Calculated properties

Calculations on CsCuZnF6 (P312) with r²SCAN yield a distance between the nearest copper and fluorine atoms of 1.90 Å, a distance between the nearest zinc and fluorine atoms of 2.03 Å and a distance between the nearest cesium and fluorine atoms of 2.97 Å. With r²SCAN, we obtain for Ac2TiVS6 (P2_1/c) a distance between the nearest titanium and sulfur atoms of 2.41 Å, a distance between the nearest vanadium and sulfur atoms of 2.46 Å and a distance between the nearest actinium and sulfur atoms of 2.98 Å. With r²SCAN, we obtain for ThRh2Ge2 (I4/mmm) a distance between the nearest rhodium and germanium atoms of 2.47 Å and a distance between the nearest thorium and germanium atoms of 3.21 Å. With r²SCAN, we obtain for RhSbF6 (Fm-3m) a distance between the nearest rhodium and fluorine atoms of 2.00 Å and a distance between the nearest antimony and fluorine atoms of 2.15 Å. With r2SCAN+rVV10, we obtain for Cs2VTe2S (C2/m) a distance between the nearest vanadium and sulfur atoms of 2.23 Å, a distance between the nearest vanadium and tellurium atoms of 2.50 Å and a distance between the nearest cesium and sulfur atoms of 3.63 Å. Calculations on LiLa4NiO8 (Cmmm) with r2SCAN+U yield a distance between the nearest nickel and oxygen atoms of 1.84 Å, a distance between the nearest lithium and oxygen atoms of 1.92 Å and a distance between the nearest lanthanum and oxygen atoms of 2.35 Å. Calculations on FeBr2 (C2/m) with r2SCAN+U+rVV10 yield a distance between the nearest iron and bromine atoms of 2.63 Å. Calculations on TlCeMo2O8 (P-3m1) with r2SCAN+U yield a distance between the nearest molybdenum and oxygen atoms of 1.72 Å, a distance between the nearest cerium and oxygen atoms of 2.37 Å and a distance between the nearest thallium and oxygen atoms of 2.97 Å. Calculations on C8H8N2O2S4Zn (P-1) with r2SCAN+rVV10 yield a distance between the nearest hydrogen and carbon atoms of 1.08 Å, a distance between the nearest nitrogen and oxygen atoms of 1.33 Å, a smallest carbon–carbon separation d_min of 1.35 Å, a distance between the nearest nitrogen and carbon atoms of 1.35 Å, a distance between the nearest carbon and sulfur atoms of 1.70 Å and a distance between the nearest zinc and oxygen atoms of 2.00 Å. With r²SCAN, we obtain for Bi6OsO12 (R-3) a distance between the nearest osmium and oxygen atoms of 1.93 Å and a distance between the nearest bismuth and oxygen atoms of 2.17 Å. Calculations on CsTlRuF6 (Imm2) with r²SCAN yield a distance between the nearest ruthenium and fluorine atoms of 1.88 Å, a distance between the nearest thallium and fluorine atoms of 2.63 Å and a distance between the nearest cesium and fluorine atoms of 3.03 Å. Calculations on NaSr2SbBr8 (P2/m) with r2SCAN+rVV10 yield a distance between the nearest antimony and bromine atoms of 2.80 Å, a distance between the nearest sodium and bromine atoms of 2.85 Å and a distance between the nearest strontium and bromine atoms of 2.97 Å. With r2SCAN+U, we obtain for Rb3FeF6 (Fm-3m) a distance between the nearest iron and fluorine atoms of 1.94 Å and a distance between the nearest rubidium and fluorine atoms of 2.61 Å. With r²SCAN, we obtain for AgSe3 (I4/mmm) a smallest selenium–selenium separation d_min of 2.69 Å and a distance between the nearest silver and selenium atoms of 2.80 Å. Calculations on Sr3AgN (Pm-3m) with r2SCAN+rVV10 yield a distance between the nearest strontium and nitrogen atoms of 2.60 Å and a distance between the nearest strontium and silver atoms of 3.67 Å. Calculations on Ag2Ti4O9 (C2/m) with r²SCAN yield a distance between the nearest titanium and oxygen atoms of 1.72 Å and a distance between the nearest silver and oxygen atoms of 2.28 Å. Calculations on RbInCrBr6 (P312) with r2SCAN+U+rVV10 yield a distance between the nearest chromium and bromine atoms of 2.52 Å, a distance between the nearest indium and bromine atoms of 2.87 Å and a distance between the nearest rubidium and bromine atoms of 3.36 Å. Calculations on NaAc2US6 (R3) with r2SCAN+rVV10 yield a distance between the nearest uranium and sulfur atoms of 2.60 Å, a distance between the nearest sodium and sulfur atoms of 2.73 Å and a distance between the nearest actinium and sulfur atoms of 2.95 Å. With r²SCAN, we obtain for BaMg2Sn2O7 (I4/mmm) a distance between the nearest tin and oxygen atoms of 2.02 Å, a distance between the nearest magnesium and oxygen atoms of 2.09 Å and a distance between the nearest barium and oxygen atoms of 2.93 Å. With r²SCAN, we obtain for Ba3Sr12Mg (P4/mmm) a distance between the nearest strontium and magnesium atoms of 3.90 Å, a smallest strontium–strontium separation d_min of 3.90 Å and a distance between the nearest barium and strontium atoms of 4.34 Å. With r²SCAN, we obtain for Ba3Ti4Ta4O21 (C2/c) a distance between the nearest titanium and oxygen atoms of 1.84 Å, a distance between the nearest tantalum and oxygen atoms of 1.90 Å and a distance between the nearest barium and oxygen atoms of 2.75 Å. With r2SCAN+U, we obtain for CaMn(SO4)2 (C2/m) a distance between the nearest sulfur and oxygen atoms of 1.46 Å, a distance between the nearest manganese and oxygen atoms of 2.10 Å and a distance between the nearest calcium and oxygen atoms of 2.34 Å. With r2SCAN+rVV10, we obtain for La2SnAs (Cmcm) a distance between the nearest lanthanum and arsenic atoms of 2.95 Å and a smallest tin–tin separation d_min of 3.01 Å. With r²SCAN, we obtain for Eu2TlIn3 (P3m1) a smallest indium–indium separation d_min of 2.97 Å, a distance between the nearest thallium and indium atoms of 2.99 Å, a distance between the nearest europium and thallium atoms of 3.29 Å and a distance between the nearest europium and indium atoms of 3.30 Å.